Task: estimate the r²SCAN result for HZnOF (space group Pnma).
Answer: lowest optical phonon at the zone centre (negative if imaginary) 71.20 cm⁻¹